InAlSnF₆ (space group Cm) by r²SCAN+rVV10 -> band gap pressure coefficient -173 meV/GPa, computed dE_g/d ln V 3.78 eV, computed slope of the minimum direct gap vs. ln(V/V0) 4.33 eV, K 21.9 GPa
CaGeSeO₆ (space group P312) by DFT-r2SCAN -> band gap pressure coefficient 44.2 meV/GPa, computed dE_g/d ln V -5.21 eV, computed slope of the minimum direct gap vs. ln(V/V0) -5.78 eV, K 118 GPa